Calculated properties

With MACE-MPA-0 (machine-learned potential), we obtain for tetragonal Rh1 Ru1 (space group P4/mmm) a mixing energy relative to Rh and Ru in the Fm-3m structure of 12.04 meV/atom.
With r²SCAN+rVV10, we obtain for triclinic ordered Ta0.5Nb0.5ON (space group P-1) a calculated bandgap energy of 2.06 eV.
With DFT-r2SCAN, we obtain for B2 nickel monoaluminide (space group Pm-3m) an enthalpy of formation of -0.70 eV atom⁻¹. When it is measured, the formation enthalpy is -120 kJ/mol (B2).
With DFT-HSE06, we obtain for cubic K3 La3 Sb4 (space group I-43d) a calculated minimum direct energy gap of 1.27 eV.